Computed values

With DFT (r2SCAN), we obtain for the F 1s core level of C₄H₆F₄Li₂N₂O₁₁S₄ [P-1] (reference: LiF, in space group 225) a binding energy shift ΔEB of 3.50 eV, an initial-state component of the XPS chemical shift of 4.24 eV and a core-hole screening contribution to the binding energy shift of -0.73 eV.